With GGA-PBEsol, we obtain for K₂PbO₃ (Cmcm) a unit cell volume (24 atoms) of 446.2 Å³.
Calculations on LiAgPdH2 (Cmcm) with r²SCAN yield a unit cell volume (Z = 4) of 215.2 Å³.
Calculations on Li2Tl2NpS4 (C2/m) with r²SCAN yield a cell volume V of 421.2 Å³ and a number of formula units Z of 2.
With DFT-LDA, we obtain for SnMgSTe (Pmn2₁) a volume of the unit cell (8 atoms) of 204.9 Å³ and a volume per atom of 25.62 Å³.